{"formula": "tin monoxide (SnO)", "sg": "#57", "xc": "r²SCAN+rVV10 shifted to the HSE06 gap", "refractive index at 589 nm (along a)": 2.68, "refractive index at 589 nm (along b)": 2.83, "refractive index at 589 nm (along c)": 2.89, "measured": "SnO (P4/nmm): refractive index 2.78 (at 589 nm)"}
{"formula": "zinc oxide (ZnO)", "sg": "#186", "xc": "r2SCAN", "mean phonon frequency (Zn) [cm-1]": 185, "mean phonon frequency (O) [cm-1]": 453}